{"formula": "ScSb₃Te₆", "sg": "#166", "xc": "AMSET without the carriers' screening of phonons (r²SCAN's bands fitted to HSE06's, with spin-orbit coupling)", "relative contribution of polar optical phonons to electron scattering in the pure crystal at 900 K [%]": 97, "n-type power factor anisotropy at 900 K (AMSET, best-axis peak over worst-axis value at the same doping)": 12.9, "AMSET-calculated best-axis power factor (PF) at 900 K, maximized over electron concentration [μW/(cm K²)]": 28.6, "AMSET n-type conductivity at 900 K for n = 10¹⁹ cm⁻³ [S/cm]": 22, "μ_n from AMSET at 900 K and 10¹⁹ electrons/cm³ [cm² V⁻¹ s⁻¹]": 13}